The (0001) surface of CdGe2I6 (P-31m) was studied in r2SCAN+D4, where its VBM depth below vacuum equals 6.1 eV. Within DFT-LDA, the (110) surface of In2Si2O7 (C2/m) (15.4 Å film) is found to have a VBM depth below vacuum of 7.6 eV. Within DFT (PBE), a 2D sheet of NiO<sub>2</sub>Sn is found to have a VBM depth below vacuum of 4.1 eV. Within DFT (r2SCAN), cubic BaF<sub>2</sub>(111) (#225) is found to have a VBM depth below vacuum of 7.6 eV. A sheet of Si4H (with Cl for the outermost H) was studied in HSE06@PBE, where its VBM depth below vacuum equals 6.1 eV. Within DFT (PBEsol), Ge(001) (H-passivated thin film, t = 17.1 Å) is found to have a VBM depth below vacuum of 4.4 eV. Within r2SCAN+rVV10, As<sub>2</sub>Cs<sub>3</sub>Sc(100) (#72) is found to have a VBM depth below vacuum of 1.6 eV. Within hybrid DFT (HSE06), O<sub>6</sub>ThTi<sub>2</sub>(010) (#12) (7.6 Å thick film) is found to have a VBM depth below vacuum of 7.4 eV. A 2D sheet of Hf<sub>2</sub>S<sub>3</sub>Se<sub>3</sub>Sn was studied in LAK, where its VBM depth below vacuum equals 6.3 eV. The (11-20) surface of Cd4S3Se (P3m1) (8.5 Å film) was studied in AM05, where its VBM depth below vacuum equals 6.0 eV. Within rSCAN, 3C-CSi(110) (H-passivated thin film, t = 18.6 Å) is found to have a VBM depth below vacuum of 5.3 eV. Within DFT (PBE), Ag<sub>2</sub>O<sub>3</sub>(010) (#43) (12.8 Å thick film) is found to have a VBM depth below vacuum of 6.9 eV.